C6H8O4 in P1, at 4 GPa / PBEsol+D3(BJ) (remark: doubtful: the cell's symmetry or starting geometry may have kept it from a lower structure) / hole effective mass m_h* harmonically averaged over directions 4.207 m_e
CdZnGe2P2As2 in C2, shear strain of +1.5% between the [010] and [100] directions / r2SCAN / hole effective mass m_h* harmonically averaged over directions 0.152 m_e / elastic strain energy 0.868 meV atom⁻¹ / shear stress component 0.823 GPa